DFT results

DFT-HSE06 gives triclinic Al₁₅Ti₈IrO₄₀ (aluminum titanium iridium oxide) (P1, triclinic) a calculated bandgap energy of 2.38 eV.
DFT-r2SCAN predicts that cubic intermetallic TiCo₄Cu (F-43m, cubic) has a volume per atom of 12.0 Å^3/atom.
r2SCAN+rVV10 gives Ta₂GaC(0001) (P6₃/mmc)/V₂O₅(001) (P2₁/m) a closest atomic contact across the interface of 1.97 Å and an interface dipole potential of -2.09 eV.
r2SCAN+rVV10 gives Rb2S5 (P212121) (at 300 K) a heat-carrier mean free path (median) of 9.1 nm, a median group speed of heat-conducting phonon modes of 1.5 km s⁻¹ and a median relaxation time of heat-carrying phonons of 5.5 ps.
r2SCAN+rVV10 predicts that an In(101)/Zr-terminated ZrB₂(0001) (aluminium diboride structure) stack has an interfacial work of separation of 2.92 J m⁻², a W_ad (capped at 2γ_metal) of 1.03 J m⁻², a contact angle θ of 0 deg and an interfacial separation of 2.51 Å.
r2SCAN+rVV10 gives monoclinic Ba₅CrN₅ (barium chromium nitride) (C2/m, monoclinic) a single-crystal elastic constant C11 of 82.6 GPa, a single-crystal elastic constant C12 of 31.0 GPa, a single-crystal elastic constant C13 of 14.6 GPa, a single-crystal elastic constant C22 of 83.1 GPa, a single-crystal elastic constant C23 of 24.4 GPa and a single-crystal elastic constant C33 of 50.1 GPa.
r2SCAN+rVV10 with HSE06 band edges predicts that an As interstitial (Asᵢ) in chalcopyrite-ordered Ga₂SbAs (remark: further charges may be stable) has a ZPL energy for hole capture by the 0 charge state of 0.60 eV and a Franck-Condon shift d_FC for capture of a hole by a center of charge 0 of 0.61 eV.
DFT-r2SCAN predicts that orthorhombic Y₂Se (yttrium selenide) (Cmcm, orthorhombic) has a net magnetization of 0.00 μB per atom.
r2SCAN+U predicts that triclinic BaLa₃Ti₄O₁₂ (barium lanthanum titanium oxide) (P1, triclinic) has an averaged Ba self-IFC of 143 N/m, an averaged La self-IFC of 152 N/m, an averaged Ti self-IFC of 297 N/m and an averaged O self-IFC of 157 N/m.
DFT-r2SCAN gives interstitial H in HfFeCo (Imma) a binding energy E_b of one inserted H atom of -0.09 eV, an effective volume of one added hydrogen atom of 2.9 Å3, a change in total cell magnetisation on addition of one hydrogen atom of 0.00 Bohr magnetons and a decrease in total magnetic moment on adding one H atom of 0.00 Bohr magnetons.
DFT-r2SCAN gives tetragonal intermetallic Sc₄Ir₃Pd (P4/mmm, tetragonal) a N(E_F) including spin-orbit coupling of 0.32 per eV per atom.
DFT-HSE06 predicts that NaZn2GaS4 (I-42m) has a calculated direct gap E_g^dir of 3.34 eV and a calculated band gap with SOC of 3.33 eV.
DFT-r2SCAN gives tetragonal intermetallic RhPt₆Cu (P4/mmm, tetragonal) a Rh 4d contribution to N(E_F) in states per eV per Rh atom of 1.29, a Pt 5d contribution to N(E_F) in states per eV per Pt atom of 0.97 and a Cu 3d contribution to N(E_F) in states per eV per Cu atom of 0.18.
DFT-HSE06 predicts that F on O's site next to N on O's site in rutile GeO2 (P42/mnm) (remark: F_O–N_O(+4) may not be converged) has a defect magnetic moment μ in the q = +4 state of 0 Bohr magnetons.
DFT-r2SCAN predicts that tetragonal intermetallic MgY₂ (I4/mmm, tetragonal) (biaxially strained by +1.5% in the (100) plane) has a volume per atom of 30.2 Å^3/atom.
r2SCAN+rVV10 gives amorphous (SiO₂)₀.₆₉₃(Al₂O₃)₀.₃₀₇ (remark: a learned potential made the glass) a clamped-ion relative permittivity of 2.39 and a static relative permittivity of 5.58.
DFT-r2SCAN predicts that rhombohedral intermetallic SrIrZnGa (R3m, rhombohedral) has a plasma energy of 4.83 eV, a r.m.s. Fermi speed of 6.80 ×10⁵ m/s, a product of resistivity and mean free path of 15.8 ×10⁻¹⁶ Ω m², a minimum plasma frequency of 2.33 eV, a largest principal value of ω_p of 5.69 eV and a ρλ product along the best axis of 12.1 ×10⁻¹⁶ Ω m².
optB88-vdW predicts that K3B6O10Cl (R3m) has an enthalpy of formation of -2.58 eV/atom.
DFT-r2SCAN gives rhombohedral Cd1 Ga4 P4 Se1 (R3m, rhombohedral) (+0.5% [0001] uniaxial strain) a static dielectric constant of 11.6.
DFT-r2SCAN predicts that Y3Au4Ge2 (C2/m) has an imaginary part of the interband dielectric function at 3 eV of 9.3 and an imaginary part of the interband dielectric function at 5 eV of 9.4.
r2SCAN with the RPA's correction predicts that a neutral N vacancy in Sc3AuN (Imma) has a V_N formation energy (RPA-corrected) of 4.21 eV.
DFT-r2SCAN gives orthorhombic La₂GaGe₃ (lanthanum gallium germanide) (Fmmm, orthorhombic) a La 5d contribution to N(E_F) in states per eV per La atom of 0.47, a La 4f contribution to N(E_F) in states per eV per La atom of 0.14, a Ga 4s contribution to N(E_F) in states per eV per Ga atom of 0.070, a Ga 4p contribution to N(E_F) in states per eV per Ga atom of 0.22, a Ge 4s contribution to N(E_F) in states per eV per Ge atom of 0.090 and a Ge 4p contribution to N(E_F) in states per eV per Ge atom of 0.26.
DFT-r2SCAN gives the (110) surface of Cu2CdSiS4 (Pmn21) a surface energy σ of 0.33 J m⁻².
DD-RSH-CAM gives Zr3SiO8 (I-42m) a calculated E_g (direct) of 7.192 eV.
DFT-r2SCAN predicts that monoclinic Cu2 S1 Si1 Te3 Zn1 (Cm, monoclinic) has a phonon cut-off frequency ν_max of 436 cm-1, a highest zone-centre LO frequency of 436 cm-1, a mean phonon frequency of 165 cm-1, a Θ_D from the first moment of the phonon DOS of 316 K, a largest phonon band gap of 61 cm-1 and a vibrational zero-point energy of 30.7 meV atom⁻¹.
r2SCAN+rVV10 gives monoclinic C₈H₂₀I₄N₂Pb (P2₁/c, monoclinic) a volume per atom of 13.1 Å^3/atom.
DFT-HSE06 predicts that triclinic C₁₁H₁₂ClN₃S₂ (P-1, triclinic) has a calculated direct gap E_g^dir of 3.41 eV and a calculated band gap with SOC of 3.34 eV.
DFT-HSE06 predicts that tetragonal BiNbO₄ (bismuth niobium oxide) (I4₁/amd, tetragonal) (remark: doubtful: it includes the strain energy of another functional's geometry) has an enthalpy of formation of -2.09 eV/atom.
r2SCAN+rVV10 with HSE06 band edges predicts that a Mg-on-Hg antisite defect (Mg_{Hg}) in cubic Mg₃HgTe₄ (magnesium mercury telluride) (P-43m, cubic) (growth conditions giving the lowest defect formation energy) has a defect formation energy with E_F halfway between the VBM and CBM of -0.05 eV.
DFT-r2SCAN gives CuAgGa2Br8 (C2) (at 4.5 GPa) a static dielectric constant of 5.6.
DFT-r2SCAN gives tetragonal intermetallic Ti₂Cr (I4/mmm, tetragonal) a plasma energy of 2.94 eV, a r.m.s. Fermi speed of 3.16 ×10⁵ m/s, a product of resistivity and mean free path of 18.6 ×10⁻¹⁶ Ω m², a minimum plasma frequency of 2.47 eV, a largest principal value of ω_p of 3.16 eV and a ρλ product along the best axis of 16.3 ×10⁻¹⁶ Ω m².
DFT-r2SCAN predicts that orthorhombic CaPt₅B₂ (calcium platinum boride) (Immm, orthorhombic) has an average Bader volume of Ca of 12.0 Å3, an average Bader volume of Pt of 18.2 Å3 and an average Bader volume of B of 6.9 Å3.